| Compound | Space group | Theory | Result |
|---|---|---|---|
| IrLu₂Ni₃ | R3̄m, rhombohedral | PET-OMat-S (machine-learned potential) | unit cell volume (hexagonal axes, 18 atoms) 276.2 Å³ |
| NbO₈Ti₃ | P6₃mc, hexagonal | GFN1-xTB (tight binding) | volume of the conventional unit cell (24 atoms) 244.8 Å³ |
| RhV | P2/m, monoclinic | vdW-DF3-opt2 | cell volume (Z = 3) 80.35 Å³; volume per atom 13.39 Å³ |
| BC₂N | P222₁, orthorhombic | vdW-DF2 | unit cell volume (8 atoms) 50.66 Å³; volume per atom 6.333 Å³ |
| AuLa₂LiO₂Te₂ | P4̄m2, tetragonal | DFT (r2SCAN) | unit-cell volume 174.2 Å³; number of atoms in the cell 8; volume per atom 21.77 Å³ |
| La₂O₂Te | I4/mmm, tetragonal | r2SCAN+rVV10 | unit cell volume 221.2 Å³; number of formula units Z 2 |
| CoFe₃ | Cmmm, orthorhombic | MEAM (force field) | cell volume (8 atoms) 92.51 Å³ |
| NbO₇Sr₂Ta | Cm, monoclinic | DFT (PBEsol) | volume of the unit cell (22 atoms) 386.7 Å³ |